Calculated properties

a-Al–O (40 at.% Al and 60 at.% O), Te$_{Al}$, site-to-site average by HSE06 (remark: this method missed its lab check; a learned potential made the glass; only 3 of 6 sites gave a value; often inside a band) => vertical defect level above E$_v$, charge state +1 to +2 -0.57 eV, vertical defect level below E$_c$, charge state +1 to +2 6.03 eV
a-La–O (40 at.% La and 60 at.% O), Ru$_{La}$, site-to-site average by HSE06 (remark: this method missed its lab check; a learned potential made the glass) => vertical defect level above E$_v$, charge state +3 to +2 1.70 eV, vertical defect level below E$_c$, charge state +3 to +2 3.09 eV, vertical defect level above E$_v$, charge state +2 to +1 3.00 eV, vertical defect level below E$_c$, charge state +2 to +1 1.78 eV, vertical defect level above E$_v$, charge state +1 to +2 1.06 eV, vertical defect level below E$_c$, charge state +1 to +2 3.73 eV
a-In–Ga–Zn–O (14.3 at.% In, 14.3 at.% Ga, 14.3 at.% Zn and 57.1 at.% O), Sn$_{In}$, site-to-site average by HSE06 (remark: this method missed its lab check; a learned potential made the glass; only 3 of 6 sites gave a value) => vertical defect level above E$_v$, charge state 0 to +1 1.66 eV, vertical defect level below E$_c$, charge state 0 to +1 1.09 eV
a-Hf–Si–N–O (18.2 at.% Hf, 18.2 at.% Si, 18.2 at.% N and 45.5 at.% O), C$_{i}$, site-to-site average by HSE06 (remark: this method missed its lab check in oxides; a learned potential made the glass; only 3 of 6 sites gave a value) => vertical defect level above E$_v$, charge state 0 to -1 3.98 eV, vertical defect level below E$_c$, charge state 0 to -1 0.54 eV, vertical defect level above E$_v$, charge state -3 to -2 1.49 eV, vertical defect level below E$_c$, charge state -3 to -2 3.04 eV
a-In–O (40 at.% In and 60 at.% O), Ru$_{In}$, site-to-site average by HSE06 (remark: this method missed its lab check; a learned potential made the glass; often inside a band) => vertical defect level above E$_v$, charge state +2 to +3 -0.45 eV, vertical defect level below E$_c$, charge state +2 to +3 2.55 eV, vertical defect level above E$_v$, charge state +2 to +1 2.46 eV, vertical defect level below E$_c$, charge state +2 to +1 -0.34 eV
a-Y–O (40 at.% Y and 60 at.% O), Si$_{O}$, site-to-site average by HSE06 (remark: this method missed its lab check; a learned potential made the glass; often inside a band) => vertical defect level above E$_v$, charge state 0 to -1 5.43 eV, vertical defect level below E$_c$, charge state 0 to -1 -0.20 eV